{"compound": "In₂SbTe", "space_group": "#123", "method": "r²SCAN+rVV10", "distance to the convex hull [meV/atom]": 67, "cohesive energy of the solid [eV per atom]": 2.90, "density of states at the Fermi level [per eV per atom]": 0.30, "unrenormalised electronic heat capacity coefficient [mJ/(mol K²)]": 2.84, "volumetric mass density [g/cm3]": 6.98, "formation energy per atom including spin-orbit coupling [eV per atom]": -0.251}
{"compound": "C₂H₃O₃PPb", "space_group": "#148", "method": "r²SCAN+rVV10", "S_vib(50 K) [J/(mol K)]": 26, "S_vib(100 K) [J/(mol K)]": 65, "S_vib(200 K) [J/(mol K)]": 127, "S_vib(298 K) [J/(mol K)]": 175, "S_vib(600 K) [J/(mol K)]": 287, "S_vib(1000 K) [J/(mol K)]": 388}